formula; symmetry; method; result
HoCuAs2; P4/nmm; r2SCAN; "average Bader volume of Ho 15.6 Å3; average Bader volume of Cu 12.8 Å3; average Bader volume of As 22.6 Å3"
NdP5O14 (NdPP); P21/c; r2SCAN; "average Bader volume of Nd 16.1 Å3; average Bader volume of P 2.9 Å3; average Bader volume of O 16.1 Å3"
Ti2Co2IrPtZn2; P-4m2; r2SCAN; "average Bader volume of Ti 9.0 Å3; average Bader volume of Co 13.0 Å3; average Bader volume of Ir 20.9 Å3; average Bader volume of Pt 21.0 Å3; average Bader volume of Zn 11.2 Å3"
Cs2Tl3NpO6; C2/m; r2SCAN; "average Bader volume of Cs 33.9 Å3; average Bader volume of Tl 31.9 Å3; average Bader volume of Np 13.4 Å3; average Bader volume of O 15.3 Å3"
Ca2Pt7AlP3; I-4m2; r2SCAN; "average Bader volume of Ca 12.2 Å3; average Bader volume of Pt 20.3 Å3; average Bader volume of Al 5.8 Å3; average Bader volume of P 14.9 Å3"
ZrTi2Ni2Pd2As4; Pm; r2SCAN; "average Bader volume of Zr 13.4 Å3; average Bader volume of Ti 10.6 Å3; average Bader volume of Ni 12.9 Å3; average Bader volume of Pd 17.8 Å3; average Bader volume of As 20.5 Å3"
SrPtIn5; P4/mmm; r2SCAN; "average Bader volume of Sr 18.5 Å3; average Bader volume of Pt 26.0 Å3; average Bader volume of In 25.9 Å3"
Ti2RhAu6; C2/m; r2SCAN; "average Bader volume of Ti 9.8 Å3; average Bader volume of Rh 16.5 Å3; average Bader volume of Au 18.8 Å3"
VWCrMn; F-43m; r2SCAN; "average Bader volume of V 10.0 Å3; average Bader volume of W 17.4 Å3; average Bader volume of Cr 11.6 Å3; average Bader volume of Mn 12.6 Å3"
PtCu2Au3; C2/m; r2SCAN; "average Bader volume of Pt 17.5 Å3; average Bader volume of Cu 10.9 Å3; average Bader volume of Au 17.4 Å3"
K2WO3S; C2/m; r2SCAN; "average Bader volume of K 20.0 Å3; average Bader volume of W 12.5 Å3; average Bader volume of O 18.7 Å3; average Bader volume of S 35.2 Å3"
Mg2FeGa3; Cmcm; r2SCAN; "average Bader volume of Mg 6.4 Å3; average Bader volume of Fe 17.7 Å3; average Bader volume of Ga 22.3 Å3"